Computed values

HgMn5Cl12 (C2/m) was studied in r2SCAN+U+rVV10, where its hole effective mass parallel to the layers equals 2.2 m0, its hole density-of-states effective mass equals 4.7 m0, its NV (300 K) equals 2.5e+20 cm⁻³, its separation of the two highest valence bands in the VBM spin channel equals 0.00 eV and its energy spacing ΔE between the α- and β-spin valence-band tops equals 0.04 eV.

Within r2SCAN+rVV10, U(C₂O₄)₂·2H₂O (C2/c) is found to have a hole effective mass parallel to the layers of 29 m0, a hole density-of-states effective mass of 17 m0, a NV (300 K) of 1.8e+21 cm⁻³, a separation of the two highest valence bands in the VBM spin channel of 0.00 eV and an energy spacing ΔE between the α- and β-spin valence-band tops of 1.73 eV.

Sc₂I₃Br (C2/m) was studied in r2SCAN+rVV10, where its hole effective mass parallel to the layers equals 1.6 m0, its hole density-of-states effective mass equals 3.4 m0, its NV (300 K) equals 1.6e+20 cm⁻³, its separation of the two highest valence bands in the VBM spin channel equals 0.01 eV and its energy spacing ΔE between the α- and β-spin valence-band tops equals 0.18 eV.